First-principles data

## CuGaNiPd [F-43m]
SevenNet-l3i5 (machine-learned potential) results
unit-cell volume: 209.4 Å³
number of atoms in the cell: 16

## Al7As3P4 [R3m]
DFT (PBE) results
unit-cell volume (hexagonal axes, Z = 3): 922.7 Å³
volume per atom: 21.97 Å³

## Ba3MgTa2O9 [P-3m1]
rVV10 results
unit-cell volume: 211.5 Å³
number of atoms in the cell: 15

## LiMgPtSb [F-43m]
HSE06 hybrid DFT results
unit-cell volume (Z = 4): 270.5 Å³
volume per atom: 16.91 Å³

## LiNb2RbSe6 [R32]
DFT (PBE) results
unit-cell volume (hexagonal axes): 748.8 Å³
number of formula units Z: 3
volume per atom: 24.96 Å³

## Bi3CsF10 [Fm-3m]
HSE06 hybrid DFT results
unit-cell volume: 1794 Å³
number of formula units Z: 8

## OPbRa3 [Pm-3m]
r2SCAN+rVV10 results
unit-cell volume (5 atoms): 178.8 Å³

## Pt2SSe5Zr [P3m1]
GFN1-xTB (tight binding) results
remark: doubtful: it relaxed to a cell whose proportions differ from the given one's by over 8%
unit-cell volume (Z = 1): 178.0 Å³
volume per atom: 19.78 Å³

## C2H6Hg [P2_1/c]
vdW-DF3-opt2 results
unit-cell volume: 385.6 Å³
number of formula units Z: 4

## Au2Ca2Pb [P4/mbm]
DFT-LDA results
unit-cell volume (Z = 2): 233.3 Å³

## face-centered cubic rhodium metal
MACE-MPA-0 (machine-learned potential) results
unit-cell volume: 56.60 Å³
number of atoms in the cell: 4
volume per atom: 14.15 Å³

## LiPdTl4 [I4/mcm]
r2SCAN meta-GGA results
unit-cell volume: 564.0 Å³
number of formula units Z: 4